DFT results

HSE06 predicts that Ca4TaNbN6 in C2, no. 5 has a volume of the unit cell of 308.7 Å³ and a number of formula units Z of 2.